DFT results

* Sr3IrIn3Ge2 [P-62m]: r²SCAN Vzz(Sr) -1.73 ×10²¹ V/m², Sr quadrupolar asymmetry parameter ηQ 0.94, magnitude of CQ(Sr) 12.8 MHz, maximum strontium nuclear quadrupole resonance (NQR) frequency 1.96 MHz, Vzz(In) -10.2 ×10²¹ V/m², In quadrupolar asymmetry parameter ηQ 0.37
* Fr2LiF3 [C2/m]: r²SCAN Vzz(Li) 0.072 ×10²¹ V/m², Li quadrupolar asymmetry parameter ηQ 0.26, magnitude of CQ(Li) 0.070 MHz, maximum lithium nuclear quadrupole resonance (NQR) frequency 0.035 MHz
* Ru5CuGa6 [Immm]: r²SCAN Vzz(Cu) -1.46 ×10²¹ V/m², Cu quadrupolar asymmetry parameter ηQ 0.53, magnitude of CQ(Cu) 7.78 MHz, maximum copper nuclear quadrupole resonance (NQR) frequency 4.07 MHz
* MnNi4Pt [F-43m]: r²SCAN Vzz(Mn) 0.00 ×10²¹ V/m², Vzz(Ni) 2.13 ×10²¹ V/m², Ni quadrupolar asymmetry parameter ηQ 0.00, magnitude of CQ(Ni) 8.34 MHz, maximum nickel nuclear quadrupole resonance (NQR) frequency 4.17 MHz, Vzz(Pt) 0.00 ×10²¹ V/m²